monoclinic Ge1 Nb2 Se4 (#14), (100) face / r²SCAN+rVV10 / specific surface energy: 0.2 J/m²